Computed values

At the r²SCAN with spin–orbit coupling level, CdSbS2Br (space group C2/m) shows an undoped thermopower at 900 K with ∇T along the direction of best electrical conduction of -742 uV/K, a S (undoped, second-best conducting axis, 900 K) of 507 uV/K and a thermoelectric power of the undoped crystal along its least conducting principal axis at 900 K of -365 uV/K.
At the r²SCAN with spin–orbit coupling level, SrMgSi (space group Pnma, orthorhombic) (remark: The undoped crystal's own electrons and holes change the coefficient by 10 μV/K or more up to 10¹⁸ per cm³ at 300 K, up to 10¹⁹ at 600 K and up to 10²⁰ at 900 K, and the second set's often at heavier doping and lower temperature too. Those values, of which some even have their sign reversed, hang on the gap, and on giving electrons and holes the same relaxation time. r2SCAN usually makes a gap too narrow. HSE06 gives these bands a gap of 0.35 eV) shows a Seebeck coefficient at zero doping and T = 300 K of -99 uV/K, a Seebeck coefficient at zero doping and T = 600 K of -77 uV/K and a Seebeck coefficient at zero doping and T = 900 K of -53 uV/K.
According to HSE, Li3NdSb2 (space group P-3m1) has a Seebeck coefficient at zero doping and T = 300 K of -16 uV/K, a Seebeck coefficient at zero doping and T = 600 K of -15 uV/K and a Seebeck coefficient at zero doping and T = 900 K of -11 uV/K.
According to HSE06 with spin–orbit coupling, hexagonal tungsten monocarbide (space group P-6m2, hexagonal) has a Seebeck coefficient at zero doping and T = 300 K of 2 uV/K, a Seebeck coefficient at zero doping and T = 600 K of 7 uV/K and a Seebeck coefficient at zero doping and T = 900 K of 14 uV/K.